DFT results

DFT-r2SCAN gives CdSn4S2Te3 in #107 a unit cell volume of 580.8 Å³ and a number of atoms in the cell of 20. DFT-r2SCAN gives ErRhGe in #62 a unit cell volume of 218.4 Å³, a number of atoms in the cell of 12 and a volume per atom of 18.20 Å³. DFT-r2SCAN predicts that CaRhNiSi2 in #119 has a unit cell volume of 158.4 Å³, a number of formula units Z of 2 and a volume per atom of 15.84 Å³. r2SCANh predicts that RbNaMg2H6 in #123 has a unit cell volume of 124.7 Å³, a number of formula units Z of 1 and a volume per atom of 12.47 Å³. r2SCAN+U gives NaMnGa2O5 in P-1 a unit cell volume of 455.8 Å³, a number of formula units Z of 4 and a volume per atom of 12.66 Å³. MACE-MPA-0 (machine-learned potential) gives InAl3O6 in R3 a unit cell volume (hexagonal axes) of 291.0 Å³ and a number of atoms in the cell of 30. PET-OMAD-S (machine-learned potential) gives WAl5 in R-3c a unit cell volume (hexagonal axes) of 545.9 Å³ and a number of atoms in the cell of 36. DFT-r2SCAN predicts that NiIr6Ge14 in #229 has a unit cell volume of 669.1 Å³ and a number of atoms in the cell of 42. mBEEF predicts that CsRb2MgBr5 in Immm has a unit cell volume (18 atoms) of 687.2 Å³. PET-OMat-S (machine-learned potential) predicts that BaCaSn2O6 in #123 has a unit cell volume of 140.6 Å³ and a number of formula units Z of 1. DFT-PBEsol predicts that Tb3ZrP4 in Cmmm has a unit cell volume (16 atoms) of 327.5 Å³. r2SCAN+U+rVV10 gives KMnFeCl6 in P312 a unit cell volume (Z = 1) of 238.0 Å³ and a volume per atom of 26.45 Å³. SCAN+rVV10 gives CaSrSc4O8 in #162 a unit cell volume of 226.5 Å³ and a number of formula units Z of 1. MACE-MPA-0 (machine-learned potential) gives HfZr2TiN4 in #25 a unit cell volume of 92.05 Å³, a number of formula units Z of 1 and a volume per atom of 11.51 Å³. PET-OMAD-S (machine-learned potential) gives K2TaNbO6 in #225 a unit cell volume of 506.9 Å³ and a number of atoms in the cell of 40. DFT-r2SCAN predicts that Li4Sn in R-3m has a unit cell volume (hexagonal axes) of 269.7 Å³ and a number of atoms in the cell of 15. DFT-r2SCAN gives C54 TiGe2 in Fddd a unit cell volume (Z = 8) of 379.7 Å³. DFT-r2SCAN gives TlIn2S4 in #227 a unit cell volume of 1416 Å³ and a number of atoms in the cell of 56. DFT-PBE predicts that ZrNbSi2 in Pmmm has a unit cell volume of 68.32 Å³ and a number of formula units Z of 1. DFT-PBE predicts that Sc4AlN5 in #12 has a unit cell volume of 219.4 Å³ and a number of formula units Z of 2. r2SCAN+rVV10 predicts that Ba2MgGa2As4 in C2/m has a unit cell volume of 457.0 Å³, a number of atoms in the cell of 18 and a volume per atom of 25.39 Å³. DFT-r2SCAN predicts that RbKN6 in #97 has a unit cell volume (16 atoms) of 279.8 Å³. r2SCAN+rVV10 predicts that PbTaO4 in #15 has a unit cell volume of 637.0 Å³ and a number of atoms in the cell of 48. DFT-PBEsol predicts that LaSmThAl6 in P6mm has a unit cell volume of 201.3 Å³ and a number of atoms in the cell of 9. PET-OMat-S (machine-learned potential) predicts that CsZnAs in #187 has a unit cell volume of 95.98 Å³ and a number of formula units Z of 1. PET-OMat-S (machine-learned potential) predicts that Zr2FeN in #194 has a unit cell volume (Z = 2) of 119.7 Å³. DFT-HSE06 gives KNa2Ag3SbP in #160 a unit cell volume (hexagonal axes, 24 atoms) of 619.7 Å³. DFT-r2SCAN gives CuGe2As3 in Imm2 a unit cell volume of 264.1 Å³ and a number of formula units Z of 2. DFT-HSE06 gives Al4Te3S3 in #8 a unit cell volume of 561.3 Å³, a number of formula units Z of 2 and a volume per atom of 28.06 Å³. DFT-r2SCAN gives La2OsN4 in #139 a unit cell volume of 193.5 Å³ and a number of atoms in the cell of 14. DFT-PBEsol predicts that Y2ZnSnN4 in #6 has a unit cell volume (8 atoms) of 124.2 Å³ and a volume per atom of 15.52 Å³. DFT-r2SCAN gives AgCdF4 in C2/m a unit cell volume (12 atoms) of 160.9 Å³.